DFT results

With r2SCAN, we obtain for Pu(BH4)2 [R-3m, rhombohedral] a centroid of the Pu-projected phonon DOS of 58 1/cm, a centroid of the B-projected phonon DOS of 576 1/cm and a centroid of the H-projected phonon DOS of 1293 1/cm.